## tetragonal copper indium gallium selenide Cu₂InGaSe₄ (I4̄2m)
DFT (r2SCAN) results
volume of the conventional unit cell (16 atoms): 369.6 Å³

## orthorhombic ZnHg₄SeTe₄ (Imm2)
DFT-PBEsol results
unit cell volume: 641.3 Å³
number of formula units Z: 2
volume per atom: 32.06 Å³

## tetragonal Sr₂AuGa₇ intermetallic (P4̄m2)
DFT (r2SCAN) results
volume of the conventional unit cell (10 atoms): 209.6 Å³
volume per atom: 20.96 Å³

## rhombohedral VNbCB (R3m)
DFT (r2SCAN) results
conventional cell volume (hexagonal axes, 12 atoms): 127.7 Å³
volume per atom: 10.65 Å³

## Ba2VWO6 (P4/mmm)
r2SCAN+U results
unit cell volume (Z = 1): 132.1 Å³

## tetragonal niobium molybdenum nitride NbMoN (P4/nmm)
DFT (r2SCAN) results
volume of the conventional unit cell: 74.46 Å³
number of atoms in the cell: 6

## AgAlO2 (R3m)
MACE-MPA-0 (machine-learned potential) results
cell volume V (hexagonal axes, Z = 3): 154.3 Å³
volume per atom: 12.86 Å³

## tetragonal manganese copper aluminum silicide Mn₂CuAlSi₃ (I4mm)
DFT (r2SCAN) results
conventional cell volume: 161.6 Å³
number of formula units Z: 2
volume per atom: 11.54 Å³

## BaYCd4 (P6/mmm)
DFT (r2SCAN) results
unit cell volume: 175.2 Å³
number of formula units Z: 1

## MgSeO3·6H2O (R3)
r2SCAN+rVV10 results
unit cell volume (hexagonal axes): 593.4 Å³
number of atoms in the cell: 69

## trigonal zinc titanium nitride ZnTiN₂ (P3m1)
DFT (LDA) results
cell volume V: 40.46 Å³
number of formula units Z: 1

## rhombohedral rubidium thallium manganese chloride Rb₃Tl₃MnCl₈ (R3̄m)
r2SCAN+U+rVV10 results
unit cell volume (hexagonal axes): 1539 Å³
number of formula units Z: 3

## orthorhombic strontium platinum silicide SrPt₂Si (Cmcm)
DFT-PBE results
volume of the conventional unit cell (Z = 4): 333.9 Å³

## orthorhombic Zn₃SSeTe (Imm2)
DFT-PBEsol results
conventional cell volume: 276.4 Å³
number of formula units Z: 2

## tetragonal MgLa₃Ce₃Sn intermetallic (P4̄m2)
SevenNet-l3i5 (machine-learned potential) results
cell volume: 242.5 Å³
number of atoms in the cell: 8

## hexagonal BaPd₂Sn intermetallic (P6₃/mmc)
DFT (r2SCAN) results
volume of the unit cell (Z = 2): 208.1 Å³
volume per atom: 26.01 Å³

## monoclinic hafnium zirconium sulfide Hf₄ZrS₁₀ (C2/m)
DFT-PBEsol results
unit cell volume (30 atoms): 544.5 Å³

## monoclinic WNiPt₃ intermetallic (Cm)
DFT-PBEsol results
unit cell volume: 141.7 Å³
number of formula units Z: 2

## SrTlIn (P63mc)
DFT (r2SCAN) results
volume of the conventional unit cell (6 atoms): 183.2 Å³

## Al2O3 (P3121)
rigid-ion Morse (force field) results
conventional cell volume (Z = 3): 141.9 Å³
volume per atom: 9.460 Å³

## orthorhombic potassium platinum sulfide K₂PtS₂ (Cmc2₁)
DFT (r2SCAN) results
conventional cell volume (Z = 4): 497.7 Å³

## cubic barium iron oxide Ba₂Fe₂O₇ (Fd3̄m)
DFT-PBEsol results
unit cell volume: 1127 Å³
number of formula units Z: 8

## orthorhombic PtPb₄ intermetallic (Ccce)
PET-OMat-S (machine-learned potential) results
volume of the conventional unit cell (20 atoms): 580.0 Å³
volume per atom: 29.00 Å³

## tetragonal InB₄PAs₄ (I4̄)
DFT (r2SCAN) results
unit-cell volume (20 atoms): 310.2 Å³
volume per atom: 15.51 Å³